Simulation summary

DFT (r2SCAN) gives Ca2Ge3Zn5 (space group Ibam) an energy above hull of 9 meV/atom, a cohesive energy of 2.71 eV/atom, a states at Fermi level of 0.16 per eV per atom, an unenhanced Sommerfeld coefficient of 3.7 mJ/(mol K²) and a density of 5.57 g/cm³.
DFT (r2SCAN) predicts that Pd6Au2Sn (space group P42/mnm) has an energy above hull of 45 meV/atom, a cohesive energy of 4.10 eV/atom, a states at Fermi level of 0.40 per eV per atom, an unenhanced Sommerfeld coefficient of 8.46 mJ/(mol K²), a density of 13.26 g/cm³ and a formation energy with spin-orbit coupling of -0.249 eV/atom.
DFT (r2SCAN) predicts that GdLa2N6V2 (space group I4/mmm) has an energy above hull of 0.0 meV/atom, a cohesive energy of 6.08 eV/atom, a states at Fermi level of 0.28 per eV per atom, an unenhanced Sommerfeld coefficient of 7.3 mJ/(mol K²) and a density of 7.05 g/cm³.
DFT (r2SCAN) predicts that In3Mg3Rh2Zn (space group P-62m) has an energy above hull of 110 meV/atom, a cohesive energy of 3.04 eV/atom, a states at Fermi level of 0.45 per eV per atom, an unenhanced Sommerfeld coefficient of 9.45 mJ/(mol K²) and a density of 6.94 g/cm³.
DFT (r2SCAN) gives Ag3PdCl6F2 (space group C2/m) an energy above hull of 55 meV/atom, a cohesive energy of 2.61 eV/atom, a states at Fermi level of 0.20 per eV per atom, an unenhanced Sommerfeld coefficient of 5.6 mJ/(mol K²) and a density of 4.43 g/cm³.
DFT (r2SCAN) gives GaMgPd2Sr (space group I-4m2) an energy above hull of 65 meV/atom, a cohesive energy of 3.56 eV/atom, a states at Fermi level of 0.43 per eV per atom, an unenhanced Sommerfeld coefficient of 5.10 mJ/(mol K²) and a density of 6.27 g/cm³.
r2SCAN+rVV10 gives SrSbAs (space group P21/m) an energy above hull of 0.0 meV/atom, a cohesive energy of 3.49 eV/atom, a states at Fermi level of 0.27 per eV per atom, an unenhanced Sommerfeld coefficient of 1.89 mJ/(mol K²), a density of 5.51 g/cm³ and a formation energy with spin-orbit coupling of -0.888 eV/atom.
DFT (r2SCAN) predicts that GeLa2Ru (space group P2_1/m) has an energy above hull of 97 meV/atom, a cohesive energy of 5.09 eV/atom, a states at Fermi level of 0.75 per eV per atom, an unenhanced Sommerfeld coefficient of 7.04 mJ/(mol K²) and a density of 7.32 g/cm³.
DFT (r2SCAN) gives SbSnTa6 (space group Pm-3) an energy above hull of 0.0 meV/atom, a cohesive energy of 6.82 eV/atom, a states at Fermi level of 0.74 per eV per atom, an unenhanced Sommerfeld coefficient of 14.00 mJ/(mol K²), a density of 14.95 g/cm³ and a formation energy with spin-orbit coupling of -0.139 eV/atom.
r2SCAN+rVV10 gives PtTaTe2 (space group P2_1/c) an energy above hull of 126 meV/atom, a cohesive energy of 5.27 eV/atom, a states at Fermi level of 0.53 per eV per atom, an unenhanced Sommerfeld coefficient of 5.00 mJ/(mol K²), a density of 10.7 g/cm³ and a formation energy with spin-orbit coupling of -0.382 eV/atom.
DFT (r2SCAN) gives SrZn2Ge2 (space group I4/mmm) an energy above hull of 0.0 meV/atom, a cohesive energy of 2.92 eV/atom, a states at Fermi level of 0.17 per eV per atom, an unenhanced Sommerfeld coefficient of 1.95 mJ/(mol K²) and a density of 5.96 g/cm³.
DFT (r2SCAN) gives Ge4Y3Zn2 (space group C2/m) an energy above hull of 70 meV/atom, a cohesive energy of 4.10 eV/atom, a states at Fermi level of 0.36 per eV per atom, an unenhanced Sommerfeld coefficient of 7.74 mJ/(mol K²) and a density of 6.27 g/cm³.